Computed values

formula	symmetry	system	method	remark	result
Sc2ZrP	Cmcm	-	r2SCAN meta-GGA	-	average Bader volume of Sc 13.2 Å³; average Bader volume of Zr 27.9 Å³; average Bader volume of P 25.9 Å³
Nb4Rh5Ir	P-1	-	r2SCAN meta-GGA	-	C_abs/V of a small sphere in water (400–700 nm) 8.8 μm²/μm³; C_abs/V of a small sphere in water (700–1350 nm) 3.3 μm²/μm³
Y6ZrO12	R-3	-	r2SCAN meta-GGA	-	average vibrational frequency of the yttrium atoms 187 1/cm; average vibrational frequency of the zirconium atoms 221 1/cm; average vibrational frequency of the oxygen atoms 388 1/cm
Ca2CeN2	R-3m	-	r2SCAN+rVV10	-	Ce magnetic moment 0.52 μB; N magnetic moment -0.03 μB
Ba2PuO5	C2/c	-	r2SCAN shifted to the HSE06 gap	-	index of refraction at 589 nm for light polarized 5° from the c-axis 2.05; refractive index n at 4° from [010] (λ = 589 nm) 2.07; refractive index n for 589 nm light polarised nearly normal to the b–c plane 2.09
Heusler LiPd2Ge	-	-	DFT-LDA	-	formation energy -0.65 eV per atom
MgNi2O4(101) surface	I4_1/a	terminated by 2 O, with Mg beneath, from the bulk band edges	r2SCAN meta-GGA	-	VBM depth below vacuum 6.47 eV
amorphous Sn26.7Zr6.7O66.7	-	-	r2SCAN+rVV10	a learned potential made the glass	mass per unit volume 6.284 g cm⁻³; Young's modulus of elasticity 125.512 GPa; avg. CN of cations 5.941; average bond length 2.083 Å; energy of formation from the elements -2.107 eV per atom
Ca2PdPt4Si3	P-4m2	-	r2SCAN meta-GGA	-	volume per atom 17.7 Å³/atom
Pd2Cm2O7	Fd-3m	-	r2SCAN shifted to the HSE06 gap	-	optical absorption coefficient for vertical transitions at a wavelength of 589 nm 13 per μm; limiting efficiency of a 0.5-micrometre-thick solar cell based on the direct absorption spectrum 29.3 %
LaPt3Sn	P4mm	-	r2SCAN meta-GGA	-	colour parameter L* 79; a* 2; b* coordinate in CIELAB colour space 6; CIELAB chroma C* 6
CuNi	P-6m2	SL with (m, n) = (3, 3)	PBEsol+DMFT	-	largest persistent d-electron local moment in the paramagnet 0.327 μB; instantaneous d-shell moment (maximum over sites) 1.040 μB; quasiparticle mass enhancement factor m*/mb 2.164
V3ON	R-3	(01-12) surface	r2SCAN meta-GGA	-	work function φ 3.30 eV
Fe3Al2Si	P6_3/mmc	-	r2SCAN meta-GGA	-	crystal density 5.53 g cm⁻³
Pb3GeO5	P21	interstitial Ge	HSE06 hybrid DFT	further charges may be stable	transition level ε(4+/2+) measured from the VBM 1.59 eV; transition level ε(4+/2+) measured down from the CBM 1.71 eV; transition level ε(2+/0) measured from the VBM 2.42 eV; transition level ε(2+/0) measured down from the CBM 0.89 eV
NH4La(C2O4)2	P2_1/c	-	r2SCAN+rVV10	-	elastic constant C44 39.9 GPa; elastic constant C55 18.3 GPa; elastic constant C66 13.5 GPa; elastic constant C15 5.0 GPa; elastic constant C25 2.4 GPa; elastic constant C35 15.7 GPa
RaMnF4	Cmc2_1	-	r2SCAN+U	-	AFM ordering temperature (TN) 24 K; mean-field estimate of the ordering temperature 58 K; Weiss temperature -60 K; total magnon bandwidth W_mag 6.0 meV; maximum magnon velocity v_max 3.0 km/s
ZnCrN2	Pna2_1	at T = 600 K	r2SCAN meta-GGA	-	phonon thermal conductivity in the a direction inside one 100 nm grain 6.9 W/m-K; b-axis lattice thermal conductivity of a single 100 nm grain 6.7 W/m-K; intragrain lattice thermal conductivity along c for a grain size of 100 nm 6.9 W/m-K
C26H10F2N4S2	P-1	-	HSE06+D3	-	longest center-to-vertex distance in the H coordination polyhedron 1.083 Å
YLuCuO2	I4mm	-	r2SCAN meta-GGA	-	volume per atom 17.0 Å³/atom
CaCoIr	Imma	-	r2SCAN meta-GGA	-	elastic constant C11 170 GPa; elastic constant C12 77.9 GPa; elastic constant C13 82.6 GPa; elastic constant C22 235 GPa; elastic constant C23 101 GPa; elastic constant C33 183 GPa
IrCoPtAl(110) surface	P4mm	5.9 Å slab	DFT (PBEsol)	-	work function φ 5.01 eV
Cs2CeI3Br3	P1	-	r2SCAN meta-GGA	doubtful	reciprocal of the direction-averaged inverse hole effective mass 1.618 m0
Ba2SeICl	P3m1	-	r2SCAN+rVV10 shifted to the HSE06 gap	-	threshold energy for direct absorption of 1 per micrometer 4.03 eV; calculated absorption onset relative to the band gap 0.10 eV; threshold energy for direct absorption of 10 per micrometer 4.21 eV; optical absorption coefficient for vertical transitions at a wavelength of 589 nm 0.00 per μm; limiting efficiency of a 0.5-micrometre-thick solar cell based on the direct absorption spectrum 0.0 %